BaCaCdAs2 in Cmc21, (010) surface, 8.8 Å film by BLYP -> surface EA 1.7 eV
Cd₂MgSe₄Zn (001) surface in I4̄, terminated by Mg (out of MgCd), with 2 Se beneath, from the bulk band edges by r2SCAN+rVV10 -> surface EA 5.5 eV
BiCaO₃ (010) surface in P2₁/c, O-terminated, with O and CaO beneath, from the bulk band edges by r2SCAN meta-GGA -> surface EA 3.9 eV
zircon-type O₄VY (110) surface, terminated by 2 O, with YV beneath, from the bulk band edges by HSE06 hybrid DFT -> surface EA 4.4 eV
InS in Pnnm, (010) surface, ending in S over In, from the bulk band edges by HSE06 hybrid DFT -> surface EA 4.9 eV
I₃Np, 2D sheet by r2SCAN meta-GGA -> EA 3.9 eV
BaMg₂Sb₂ (101̄0) surface in P3̄m1, terminated by a half layer of Ba, with MgSb beneath, from the bulk band edges by r2SCAN+rVV10 -> surface EA 1.9 eV
LuO₃Y (112̄0) surface in R3c, t_film = 8.5 Å by HSE06 hybrid DFT -> surface EA 1.9 eV
FrLuSe₂ (112̄0) surface in R3̄m, t_film = 6.2 Å by DFT (PBEsol) -> surface EA 2.5 eV
AuBiO₂, film with its surfaces parallel to the (001) planes, slab thickness of about 12 Å, indexed in the ordered cell, Bi atoms nearest the surface replaced with Sb by HISS -> EA 3.4 eV
KP₂RbZn₂ (112̄0) surface in P3̄m1, t_film = 8.1 Å by HSE06 hybrid DFT -> surface EA 2.0 eV
LuMoO₄ (111̄) surface in C2/c, terminated by a half layer of O, with Mo beneath, from the bulk band edges by HSE06 hybrid DFT -> surface EA 5.6 eV
Zr2FePdBi2 in I-42d, (101) surface, ending in half a plane of ZrBi over Pd, from the bulk band edges by HSE06 hybrid DFT -> surface EA 3.0 eV
H₅MnRb₃ (110) surface in I4/mcm, Rb₂H₂-terminated, with Rb beneath, from the bulk band edges by r2SCAN meta-GGA -> surface EA 1.2 eV
Cd₂MgSSe₂ (110) surface in Cmc2₁, CdSe-terminated, with CdSe beneath, from the bulk band edges by r2SCAN+rVV10 -> surface EA 4.4 eV
As₄Ba₃Mg₂ (010) surface in C2/m, t_film = 9.1 Å by r2SCAN meta-GGA -> surface EA 2.6 eV
Sr2BiI in R-3m, (11-20) surface, 9.7 Å film by DFT (PBEsol) -> surface EA 2.9 eV
As₂Ba₂O₂Zn₃ (103) surface in I4/mmm, ZnO-terminated, with BaZn beneath, from the bulk band edges by r2SCAN meta-GGA -> surface EA 3.1 eV
B₂Li₂Na₂O₅ (110) surface in Cmcm, terminated by a half layer of Na, with Na beneath, from the bulk band edges by r2SCAN meta-GGA -> surface EA -0.5 eV
Ca₂HfO₆Pb (010) surface in P2₁/c, t_film = 5.8 Å by HSE06 hybrid DFT -> surface EA 3.2 eV
BaAl4Sb2O12 in I4/m, (100) surface, ending in half a plane of Ba over 2 O, from the bulk band edges by r2SCAN meta-GGA -> surface EA 2.2 eV
GaInSb₂ (101) surface in I4̄2d, terminated by a half layer of Sb, with In beneath, from the bulk band edges by HSE06 hybrid DFT -> surface EA 4.0 eV
Cd₃Mg₂Te₅ (112̄0) surface in R3m, t_film = 4.6 Å by PBEsol+D3 -> surface EA 3.1 eV
GeO₄Si (001) surface in P4̄2₁m, t_film = 16.7 Å by HSE06@PBE -> surface EA 4.8 eV